Simulation summary

Si2ON2 (space group Cmc21), interstitial Cd / r2SCAN, against HSE06's band edges / defect's donor level, below the conduction-band bottom 2.83 eV / defect's acceptor level, above the valence-band top 5.89 eV / defect's deepest level, from the nearer band edge 3.15 eV
ZnScGaO4 (space group Imma) / r²SCAN / electron effective mass 0.32 m_e
MgZn5S6 (space group C222) / GGA-PBEsol / onset of strong absorption (10 per μm) 3.696 eV / reflectance at 589 nm 20.94 % / refractive index at 589 nm 2.687 / extinction coefficient at 589 nm 0.002 / refractive index at 193 nm 2.246 / extinction coefficient at 193 nm 2.172
HfO(SO4) (space group Pnma) / r2SCAN shifted to the HSE06 gap / refractive index at long wavelengths 1.64 / electronic permittivity 2.70 / refractive index at 589 nm 1.66 / birefringence at long wavelengths 0.062 / birefringence at 589 nm 0.068 / Abbe number 50